Computed values

Au5Ge2 [C2/c] was studied in r²SCAN, where its states at the Fermi level equals 0.35 per eV per atom. Within r²SCAN, Hf1 O5 Si1 Sr1 [C2/c, #15] is found to have a mean Bader charge (Sr) of 1.66 e, a mean Bader charge (Hf) of 2.75 e, a mean Bader charge (Si) of 3.31 e and a mean Bader charge (O) of -1.54 e. Si1 Sr2 Zn2 [C2/m, #12] was studied in r²SCAN, where its permittivity at 633 nm (ε1) equals -0.27 and its permittivity at 633 nm (ε2) equals 15. Al8Si15As9 [P3m1] was studied in r²SCAN, where its net moment equals 0.00 μB/atom. Within HSE06 with spin–orbit coupling, electron transport in Cd1 Mg1 Se2 [Pmc2₁, #26] is found to have a Seebeck coefficient at 300 K (doping 1e+18 per cm³) of -271 μV/K, a Seebeck coefficient at 300 K (doping 1e+19 per cm³) of -105 μV/K and a Seebeck coefficient at 300 K (doping 1e+20 per cm³) of -27 μV/K. The inner-shell 3d5/2 electrons of Te atoms in Hg3 Mg1 Te4 [P-43m, #215] was studied in HSE06, where its binding energy from the valence band top equals 568.92 eV. Cu2 Mn1 Pd4 Te1 [R-3m, #166] was studied in r²SCAN, where its nearest neighbours (Pd–Cu) equals 2.57 Å, its nearest neighbours (Mn–Pd) equals 2.65 Å and its nearest neighbours (Pd–Te) equals 2.73 Å. Ge1 Mn3 [Pm-3n, #223] was studied in r²SCAN, where its net moment equals 0.00 μB/atom. Experiment gives Ge1 Mn3 (D0_22, I4/mmm) a saturation moment per atom of 0.23 μB (298 K, composition Mn3.4Ge).